CaSc2Ni3 (P4/mmm); DFT (r2SCAN); abs. cross section per particle volume (small sphere in water, 400–700 nm): 25 μm²/μm³; abs. cross section per particle volume (small sphere in water, 700–1350 nm): 7.0 μm²/μm³
YSc3Se6 (P21/m), Mn on Sc's site, site 2e at 0.71 0.25 0.98; r²SCAN with HSE06 band edges; N_unpaired (q = +1): 3; N_unpaired (q = 0): 4; N_unpaired (q = -1): 5
Co2 Cu3 Y1 (Pmma, No. 51); DFT (r2SCAN) (remark: the magnetic order is undecided); maximum magnetic moment on an individual atom: 1.65 μ_B; saturation magnetisation μ_0M_s: 0.35 T; unsigned degree of spin polarisation at E_F: 34 %
Sc3CoC4 on GaN(000-1); r²SCAN with HSE06 band edges (remark: this method failed its lab check); n-type SBH: 0.49 eV; p-type SBH: 2.66 eV